Formula; Space group; Case; Method; Remark; Result
CdI2-type nickel(IV) oxide; -; O-site C; HSE06; further charges may be stable; "transition level above valence band (0/-1) 1.61 eV; transition level below conduction band (0/-1) 0.87 eV"
Tl4MgCl6; R-3c, No. 167; -; r2SCAN+rVV10; -; "energy above hull 18 meV/atom; cohesive energy 3.22 eV/atom; density 5.59 g/cm³; formation energy with spin-orbit coupling -1.419 eV/atom"
Zr8FeNi3; P422, No. 89; -; WC; doubtful: it includes the strain energy of another functional's geometry; energy of mixing from Zr2Ni and Zr2Fe in the I4/mcm structure 6.175 meV/atom
NiCuAl2; Fm-3m, No. 225; -; r2SCAN; -; "electron-phonon coupling constant λ 0.236; electrons' mean free path at 300 K 22.18 nm"
PaCo3P; I4mm, No. 107; -; r2SCAN; -; "field gradient Vzz (P) -0.73 ×10²¹ V/m²; field gradient's asymmetry (P) 0.00"
BaTeS3; Pnma, No. 62; -; r2SCAN+rVV10; -; "gap slope with pressure -25.1 meV/GPa; calculated gap slope with log volume 0.77 eV; calculated least direct gap slope with log volume 0.75 eV; hydrostatic bulk modulus 30.8 GPa"
CHN5O3; Cc; -; r2SCAN+rVV10 shifted to the HSE06 gap; -; "refractive index at long wavelengths 1.76; electronic permittivity 3.10; refractive index at 589 nm 1.80; birefringence at long wavelengths 0.291; birefringence at 589 nm 0.323; Abbe number 25"
HfFePd6; P4/mmm, No. 123; -; PET-OMat-S (machine-learned potential); not the ground state; lowest optical phonon at the zone centre (negative if imaginary) 58.04 cm⁻¹
COSe; R3m, No. 160; -; vdW-DF2; -; calculated smallest direct gap 3.832 eV
Y3NbO; Pm-3m; -; r2SCAN+rVV10; -; "largest atomic moment 0.91 μB; magnetisation 0.11 T; size of the spin polarisation at Fermi level 44 %; lead of parallel spins over the best other order 17 meV per magnetic atom"
calcium selenogallate (CaGa2Se4); Fddd, No. 70; Se vacancy, 32h site at (0.0, 0.25, 0.66); HSE06; further charges may be stable; "transition level above valence band (+2/0) 1.37 eV; transition level below conduction band (+2/0) 1.67 eV; transition level above valence band (0/-1) 2.41 eV; transition level below conduction band (0/-1) 0.62 eV; transition level above valence band (-1/-2) 2.50 eV; transition level below conduction band (-1/-2) 0.54 eV"
Hf2CoRhBi2; Pm, No. 6; -; r2SCAN; -; "hole mass (along b) 0.38 m_e; hole mass (at 4° from a) 0.52 m_e; hole mass (at 4° from the normal to the ab plane) 2.4 m_e"